Computed values

1. CaZrO<sub>3</sub> (R-3): MS-PBEl unit cell volume (hexagonal axes, Z = 6) 421.7 Å³
2. CsCuCl<sub>2</sub>Br (Cmcm): DFT-PBEsol unit cell volume (Z = 4) 539.2 Å³
3. Y<sub>3</sub>MnO<sub>6</sub> (P2/c): r2SCAN+U volume of the conventional unit cell (Z = 2) 262.4 Å³
4. Co<sub>6</sub>BSi<sub>2</sub> (P-62m): DFT (LDA) (remark: doubtful) cell volume 85.77 Å³, number of atoms in the cell 9
5. TiV<sub>2</sub>AlC<sub>2</sub> (P6<sub>3</sub>/mmc): DFT-r2SCAN volume of the conventional unit cell (12 atoms) 135.8 Å³
6. LaCrAl<sub>4</sub> (Pmma): DFT-PBE unit-cell volume (Z = 2) 232.0 Å³
7. ScGeTe (P4/nmm): DFT-r2SCAN unit cell volume (Z = 2) 133.6 Å³, volume per atom 22.26 Å³
8. InAlS3 (R32): DFT-PBEsol unit cell volume (hexagonal axes) 583.7 Å³, number of atoms in the cell 30
9. zavaritskite (BiOF) (P4/nmm): r2SCAN+rVV10 cell volume V (Z = 2) 85.74 Å³, volume per atom 14.29 Å³
10. Cs2TeI6 (Fm-3m): vdW-DF2 unit cell volume 1789 Å³, number of formula units Z 4
11. CuAl<sub>2</sub>VN<sub>4</sub> (I-42m): r2SCAN+rVV10 unit-cell volume (Z = 2) 169.8 Å³
12. Re4FeAlB2 (P-6m2): DFT-r2SCAN volume of the conventional unit cell 100.8 Å³, number of atoms in the cell 8